| Crystal | Symmetry | Functional | Conventional cell volume [Å³] | Number of formula units Z |
|---|---|---|---|---|
| TaCo2Ni | Ama2, No. 40 | r²SCAN | 191.7 | 4 |